| Compound | Space group | Functional | Result |
|---|---|---|---|
| Zr2Co | I4/mcm | r²SCAN | magnon bandwidth 216 meV; fastest magnon speed 71 km/s |
| monoclinic NaCoHfS₃ | P2₁/m | r²SCAN | magnon bandwidth 90 meV |
| MgFe4P12 | Im-3 | r²SCAN | magnon bandwidth 116 meV |
| cubic KMg₄Mn₆O₁₅ | Im-3m | r²SCAN | magnon bandwidth 169 meV; spin wave stiffness 225 meV Å²; exchange stiffness 6.7 pJ/m |
| orthorhombic Ba₂MnGaS₅ | Cmc2₁ | r2SCAN+rVV10 | magnon bandwidth 24 meV; slowest magnon speed 0.63 km/s |